{"compound": "triclinic Ag4GeO4", "space_group": "P-1, #2", "method": "r2SCAN", "valence-band separation Ev1 − Ev2 [eV]": 0.05}
{"compound": "tetragonal Rb5O2Cl", "space_group": "I4/mcm, #140", "method": "r2SCAN+rVV10", "valence-band separation Ev1 − Ev2 [eV]": 0.00}
{"compound": "trigonal KCuIF", "space_group": "P3m1, #156", "method": "r2SCAN+rVV10", "valence-band separation Ev1 − Ev2 [eV]": 0.00}
{"compound": "Ti(HPO3)2", "space_group": "P-3", "method": "r2SCAN+U+rVV10", "valence-band separation Ev1 − Ev2 [eV]": 0.17}